DFT results

r2SCAN, with PBEsol+U's ε∞ gives Gd4Mo4O11 [No. 55] a highest zone-centre vibrational frequency including the LO shift of 699 cm-1 and a maximum refractive index n over all polarization directions of 3.55.
r2SCAN, with HSE06's ε∞ predicts that pyrochlore gadolinium stannate has a highest zone-centre vibrational frequency including the LO shift of 733 cm-1 and a maximum refractive index n over all polarization directions of 1.98.